DFT results

* CrNb₃(PO₄)₆ [R3]: r2SCAN+U unit cell volume (hexagonal axes, Z = 3) 1427 Å³
* NaSrScF₆ [P312]: LDA unit cell volume (9 atoms) 131.4 Å³
* VSbO₅ [P2₁2₁2₁]: r2SCAN+U+rVV10 cell volume 421.1 Å³, number of atoms in the cell 28, volume per atom 15.04 Å³
* Sr₂AgBi₂ [C2/m]: r2SCAN+rVV10 unit cell volume 639.4 Å³, number of atoms in the cell 20, volume per atom 31.97 Å³
* C₁₆H₁₆CuN₂S₄ [P2₁/c]: r2SCAN+rVV10 cell volume V 868.9 Å³, number of atoms in the cell 78, volume per atom 11.14 Å³
* zinc-blende CdTe [F-43m]: bond-order (force field) volume of the conventional unit cell 272.7 Å³, number of atoms in the cell 8, volume per atom 34.09 Å³
* ordered IrGe₀.₅Si₀.₅ [Pmm2]: PBE volume of the conventional unit cell 58.05 Å³, number of atoms in the cell 4, volume per atom 14.51 Å³
* Mg₈Si₇PoF₄₈ [R3̄]: r2SCAN conventional cell volume (hexagonal axes, Z = 3) 2223 Å³, volume per atom 11.58 Å³
* Rb₂PtH₄ [I4/mmm]: optB88-vdW volume of the conventional unit cell 288.6 Å³, number of atoms in the cell 14, volume per atom 20.62 Å³
* rocksalt HfC [Fm3̄m]: PBEsol cell volume 97.67 Å³, number of formula units Z 4
* zincblende ZnSe [F4̄3m]: RPBE conventional cell volume 196.1 Å³, number of atoms in the cell 8
* La₂NTe [P4/nmm]: r2SCAN+rVV10 unit cell volume (8 atoms) 210.6 Å³
* TiGeO4 [Cmmm]: PBEsol unit cell volume (12 atoms) 121.1 Å³
* PbCd5Te6 [R3]: PET-OMAD-S (machine-learned potential) unit-cell volume (hexagonal axes, 36 atoms) 1296 Å³
* Au₄AgSn₃ [Pmm2]: LDA (remark: doubtful: it relaxed to a cell whose proportions differ from the given one's by over 8%) unit cell volume (8 atoms) 169.9 Å³
* Ag₅SbO₄S [P4/nmm]: SevenNet-l3i5 (machine-learned potential) volume of the unit cell 395.2 Å³, number of atoms in the cell 22
* MgZn₃Se₄ [P4̄3m]: PET-OMAD-S (machine-learned potential) conventional cell volume 186.3 Å³, number of formula units Z 1
* SnGe9 [Imm2]: SCAN unit cell volume 481.2 Å³, number of formula units Z 2
* Mo2RuCu [Fm-3m]: HSE06 cell volume V (Z = 4) 226.6 Å³
* ScRhPd₂ [P4/mmm]: r2SCAN unit cell volume (Z = 1) 61.49 Å³
* Mn₂CdGa [P4/mmm]: r2SCAN (remark: doubtful) volume of the unit cell 65.75 Å³, number of atoms in the cell 4
* MnFeO₃ [R3c]: PBEsol unit cell volume (hexagonal axes) 284.1 Å³, number of atoms in the cell 30, volume per atom 9.470 Å³
* Mg3Te2S [Cc]: PET-MAD-S 1.6 (machine-learned potential) cell volume 708.6 Å³, number of atoms in the cell 24
* BaSr₃SnGe₃ [Pmm2]: vdW-DF-cx cell volume V 248.3 Å³, number of formula units Z 1
* La₄Ga₆O₁₅ [Ima2]: r2SCAN volume of the conventional unit cell 1357 Å³, number of formula units Z 4
* Hf₃CoGe₂ [Pnma]: r2SCAN unit cell volume 424.5 Å³, number of atoms in the cell 24
* IrPt [P4/nmm]: PET-OMAD-S (machine-learned potential) cell volume V 58.14 Å³, number of atoms in the cell 4
* zincblende Ge₀.₅Si₀.₅ [F4̄3m]: r2SCAN+rVV10 conventional cell volume (8 atoms) 169.3 Å³
* Pb₂In₂O₅ [Ima2]: PBE+D3 unit cell volume (36 atoms) 607.7 Å³
* In₂Te [Cmcm]: PET-OMAD-S (machine-learned potential) unit cell volume (12 atoms) 348.8 Å³, volume per atom 29.06 Å³
* Ge-IV: GFN1-xTB (tight binding) unit-cell volume 361.2 Å³, number of atoms in the cell 16, volume per atom 22.57 Å³
* CuZnSe₂ [R3m]: PET-OMat-S (machine-learned potential) volume of the conventional unit cell (hexagonal axes) 265.5 Å³, number of formula units Z 3, volume per atom 22.12 Å³